1. TbIrSi (Pnma): DFT-r2SCAN states at the Fermi level per eV per atom of its element (Tb 5d) 0.41, states at the Fermi level per eV per atom of its element (Ir 5d) 0.32, states at the Fermi level per eV per atom of its element (Si 3p) 0.23